DFT results

compound	space group	functional	result
PtRhSnO6	P42nm	DFT (r2SCAN)	field gradient Vzz (Rh) -9.62 ×10²¹ V/m²; field gradient's asymmetry (Rh) 0.44; field gradient Vzz (Sn) 7.87 ×10²¹ V/m²; field gradient's asymmetry (Sn) 0.37
C18H20O	P-1	r2SCAN+rVV10	field gradient Vzz (O) 17.6 ×10²¹ V/m²; field gradient's asymmetry (O) 0.73; quadrupole coupling size (O) 10.9 MHz; highest NQR line (O) 3.02 MHz
In2Ag2Ba	Pnma	DFT (r2SCAN)	field gradient Vzz (Ba) -1.96 ×10²¹ V/m²; field gradient's asymmetry (Ba) 0.33; quadrupole coupling size (Ba) 11.2 MHz; highest NQR line (Ba) 5.69 MHz
NbTi4N4	I4/m	DFT (r2SCAN)	field gradient Vzz (Ti) -0.69 ×10²¹ V/m²; field gradient's asymmetry (Ti) 0.17; quadrupole coupling size (Ti) 4.10 MHz; highest NQR line (Ti) 0.875 MHz; field gradient Vzz (Nb) 7.02 ×10²¹ V/m²; field gradient's asymmetry (Nb) 0.00